Compound; Space group; Theory; Superconducting temperature by anisotropic Eliashberg theory in r2SCAN [K]
Pr6OsTe2; P-62m; anisotropic Eliashberg theory in r2SCAN; 1.9
TbYSe2; R-3m; anisotropic Eliashberg theory in r2SCAN; 5.8